Simulation summary

Conduction electrons in CBBF [R32] was studied in HSE06 with spin–orbit coupling, where its Seebeck coefficient S at T = 300 K and doping concentration 1e+18 cm⁻³ equals -406 μV K⁻¹, its Seebeck coefficient S at T = 300 K and doping concentration 1e+19 cm⁻³ equals -216 μV K⁻¹ and its Seebeck coefficient S at T = 300 K and doping concentration 1e+20 cm⁻³ equals -69 μV K⁻¹.
CoZn2TeO6 [C2/c] was studied in r2SCAN+U, where its second-order elastic constant C46 equals 4.2 GPa.
Within r2SCAN with spin–orbit coupling, hole carriers in InY3C [Pm-3m] (remark: The undoped crystal's own electrons and holes change the coefficient by 10 μV/K or more up to 10²⁰ per cm³ at 300 K, up to 10²⁰ at 600 K and up to 10²¹ at 900 K, and the second set's often at heavier doping and lower temperature too. Those values, of which some even have their sign reversed, hang on the overlap, and on giving electrons and holes the same relaxation time. r2SCAN can close a real gap. HSE06 gives these bands no gap) is found to have a Seebeck coefficient S at T = 600 K and doping concentration 1e+18 cm⁻³ of -30 μV K⁻¹, a Seebeck coefficient S at T = 600 K and doping concentration 1e+19 cm⁻³ of -27 μV K⁻¹, a Seebeck coefficient S at T = 600 K and doping concentration 1e+20 cm⁻³ of 7 μV K⁻¹ and a Seebeck coefficient S at T = 600 K and doping concentration 1e+21 cm⁻³ of 92 μV K⁻¹.
Within DFT (r2SCAN), Au2Pd5Fe2 [C2/m] is found to have a G-modulus of 49.4 GPa, a modulus of elasticity of 135 GPa, a Poisson's coefficient ν of 0.37, a D_calc of 12.7 g cm⁻³, a bulk modulus of 171 GPa and a universal anisotropy of 1.4.